First-principles data

When cubic Na3PSe4 (I-43m) is calculated with DFT-r2SCAN, the total spin moment per formula unit is 0.00 μB. We ran DFT-r2SCAN on monoclinic La₃Sr₂H₁₃ (C2) and found that its total spin moment per formula unit is 0.00 μB. We ran DFT-r2SCAN on orthorhombic Zr₃Hf₂Ge₅ (Pnma) and found that its total spin moment per formula unit is 0.00 μB. When monoclinic PdSmKO₃ (C2/m) is calculated with DFT-r2SCAN (remark: other calculations of this phase find no net moment), the total spin moment per formula unit is 5.00 μB. When ScCo3B (Pm-3m) is calculated with r2SCAN+SOC, the total spin moment per formula unit is 1.11 μB. When tetragonal Fe₂EuSi₂ (I4/mmm) is calculated with DFT-PBEsol (remark: doubtful; other calculations of this phase find no net moment), the total spin moment per formula unit is 5.81 μB. When MoAl4C3 (R3m) is calculated with DFT-r2SCAN, the total spin moment per formula unit is 0.00 μB. We ran DFT-r2SCAN on monoclinic PdFeAs (Pm) and found that its total spin moment per formula unit is 0.00 μB. We ran DFT-r2SCAN on orthorhombic Ni₈Fe₃ (Cmmm) and found that its total spin moment per formula unit is 15.02 μB. We ran DFT-r2SCAN on rhombohedral Ti₄ON₃ (R3̄m) and found that its total spin moment per formula unit is 0.00 μB. When tetragonal CdSrSi (P4/nmm) is calculated with rev-vdW-DF2, the total spin moment per formula unit is 0.00 μB. We ran r2SCAN+rVV10 on tetragonal BiK₄Br (I4₁/amd) and found that its total spin moment per formula unit is 0.00 μB. We ran DFT-HSE06 on tetragonal HgRbF₃ (P4/mmm) and found that its total spin moment per formula unit is 0.00 μB. We ran PBEsol+U+SOC on trigonal Al₆Eu₂LaGe₆ (P3̄1m) (remark: another spin order may be lower) and found that its total spin moment per formula unit is 13.99 μB. When MgAlBO4 (Pnma) is calculated with DFT-r2SCAN, the total spin moment per formula unit is 0.00 μB. When tetragonal CrCs₂P₂ (P4₂/m) is calculated with r2SCAN+rVV10, the total spin moment per formula unit is 0.00 μB. We ran HSE06+D3(BJ) on Nb3VS8 (P-6m2) (remark: another spin order may be lower) and found that its total spin moment per formula unit is 3.78 μB. We ran AM05+SOC on VCo (Pm-3m) and found that its total spin moment per formula unit is 1.84 μB. When monoclinic TcW₄P₅ (C2) is calculated with DFT-r2SCAN, the total spin moment per formula unit is 0.00 μB. We ran r2SCAN+rVV10 on hexagonal Bi₃Ba₃K₂ (P6₃/mcm) and found that its total spin moment per formula unit is 0.00 μB. We ran MS-B86bl on CoNi2Ga (P4/mmm) and found that its total spin moment per formula unit is 2.14 μB. We ran DFT-r2SCAN on triclinic VAg₂O₂F (P1̄) and found that its total spin moment per formula unit is 0.00 μB. When δ-Al₃Pd₂ (P3̄m1) is calculated with r2SCAN+rVV10, the total spin moment per formula unit is 0.00 μB. When rhombohedral Zr₅N₆F₂ (R3̄m) is calculated with r2SCAN+rVV10, the total spin moment per formula unit is 0.00 μB.